DFT results

hybrid DFT (HSE06) gives TaNbPt8 [P4/m] a cell volume V of 154.6 Å³, a number of atoms in the cell of 10 and a volume per atom of 15.46 Å³.
PBE+D3 gives In2AlAs3 [P3m1] a cell volume V of 160.6 Å³ and a number of atoms in the cell of 6.
DFT-LDA predicts that LaYI6 [R3] has a cell volume V (hexagonal axes, Z = 3) of 986.1 Å³.
DFT (r2SCAN) predicts that La11Ru12C18 [I-43m] has a cell volume V (Z = 2) of 1322 Å³.
DFT (r2SCAN) predicts that RbWCl6 [C2/c] has a cell volume V of 890.2 Å³, a number of formula units Z of 4 and a volume per atom of 27.82 Å³.
hybrid DFT (HSE06) predicts that MgTiF6 [R-3] (remark: doubtful) has a cell volume V (hexagonal axes) of 342.1 Å³, a number of formula units Z of 3 and a volume per atom of 14.25 Å³.
DFT (r2SCAN) gives HfTi3Si2Ge2 [Pm] a cell volume V of 127.4 Å³ and a number of formula units Z of 1.
DFT (PBE) predicts that Er2Pt2Sn [P4/mbm] has a cell volume V (Z = 2) of 217.5 Å³.
PBE+D3 predicts that O-form P2O5 has a cell volume V of 699.1 Å³ and a number of atoms in the cell of 56.
r2SCAN+rVV10 predicts that C19H11Cl2MnN3 [P-1] has a cell volume V (Z = 2) of 786.2 Å³.
MACE-MPA-0 (machine-learned potential) predicts that Sr2HfZrO6 [I4/m] has a cell volume V of 283.6 Å³, a number of formula units Z of 2 and a volume per atom of 14.18 Å³.
DFT (PBE) predicts that Pb4GeCSn2 [Pm] has a cell volume V of 225.7 Å³ and a number of formula units Z of 1.
bond-order (force field) predicts that CdZn4Te5 [P3m1] has a cell volume V of 572.1 Å³ and a number of formula units Z of 2.
DFT (r2SCAN) predicts that NaLaSe2 [P-3m1] has a cell volume V of 117.1 Å³, a number of formula units Z of 1 and a volume per atom of 29.28 Å³.
DFT (r2SCAN) predicts that Hf3Rh3Sb2As [Imm2] has a cell volume V (18 atoms) of 356.8 Å³.
r2SCAN+rVV10 gives Fr3KTe2 [P-4m2] a cell volume V (6 atoms) of 344.3 Å³.
PBE+U gives Rb3MnO3 [P21/c] a cell volume V of 601.4 Å³ and a number of atoms in the cell of 28.
DFT (PBE) gives Cd2SnMgO4 [Pmm2] a cell volume V (8 atoms) of 131.2 Å³.
r2SCAN+U gives Sr3Cr2MoO9 [P-3m1] a cell volume V of 177.9 Å³ and a number of atoms in the cell of 15.
hybrid DFT (HSE06) predicts that Zr4PbSiN2 [P2/m] has a cell volume V of 133.9 Å³, a number of formula units Z of 1 and a volume per atom of 16.74 Å³.
DFT-LDA predicts that Zr4N [Pm-3m] has a cell volume V (Z = 1) of 89.64 Å³ and a volume per atom of 17.93 Å³.
DFT (r2SCAN) gives Fe9Ge [C2/m] a cell volume V of 235.6 Å³ and a number of formula units Z of 2.
DFT (r2SCAN) gives PmMg9Cd6Bi11 [R3m] a cell volume V (hexagonal axes) of 2327 Å³, a number of formula units Z of 3 and a volume per atom of 28.73 Å³.
r2SCAN+rVV10 gives Sr2TeSe [R-3m] a cell volume V (hexagonal axes) of 403.2 Å³, a number of atoms in the cell of 12 and a volume per atom of 33.60 Å³.